crystal; space group; case; method; remark; result
LaAs2P3; P21/m; -; r²SCAN; -; "crystal density 4.70 g cm⁻³; energy above the convex hull of competing phases 11 meV per atom; cohesive energy per atom 3.96 eV per atom"
TaOsSb (tantalum osmium antimonide); F-43m, No. 216; Sb-121 Moessbauer spectrometry; r²SCAN; -; "Sb Mössbauer isomer shift with respect to InSb 3.38 mm/s; Mössbauer quadrupole coupling of antimony 0.00 mm/s"
Mg₂GeSiN₄; Pmn2₁, No. 31; manganese substitutional on magnesium, in the growth that favours it most; r²SCAN with HSE06 band edges; -; defect formation energy of the -1 charge state for E_F at the valence band edge 5.49 eV
Sr₄FePtO₈ (strontium iron platinum oxide); Cmmm, No. 65; -; r²SCAN+U; -; "averaged Sr self-IFC 104 N/m; averaged Fe self-IFC 253 N/m; averaged Pt self-IFC 662 N/m; averaged O self-IFC 140 N/m"
intermetallic BaSrPtAg; Amm2, No. 38; -; r²SCAN; -; "magnitude of e²qQ/h at the Sr site 23.8 MHz; highest nuclear quadrupole resonance frequency of strontium 3.83 MHz; silver electric field gradient (V_zz) 9.76 ×10²¹ V/m²; η_Q(Ag) 0.05"
PtAsTe₄; C2/m, No. 12; -; r²SCAN+rVV10; metallic, and in good metals electrons carry most of the heat; "bulk modulus divided by modulus of rigidity 2.70; longitudinal sound velocity 3.17 km s⁻¹; transverse speed of sound 1.58 km s⁻¹; Debye velocity 1.77 km s⁻¹; Debye temp. 178 K; minimum lattice contribution to the thermal conductivity 0.40 W/(m·K)"
Ge(SeO₃)₂; P2₁/c, No. 14; oxygen monovacancy, site 4e at 0.28 0.16 0.98, in the growth that favours it most; r²SCAN with HSE06 band edges; -; "defect formation energy of the +2 charge state for E_F at the valence band edge -2.29 eV; defect formation energy of the +1 charge state for E_F at the valence band edge -0.56 eV; defect formation energy of the 0 charge state for E_F at the valence band edge 1.96 eV; defect formation energy of the -1 charge state for E_F at the valence band edge 6.56 eV; defect formation energy of the -2 charge state for E_F at the valence band edge 11.24 eV"
tetragonal TeO₂(101) grown on cubic BaSnO₃(100); -; -; r²SCAN+rVV10 with HSE06 band edges; -; "ΔE_v (TeO₂ relative to BaSnO₃) 0.123 eV; ΔE_c (TeO₂ relative to BaSnO₃) 1.66 eV"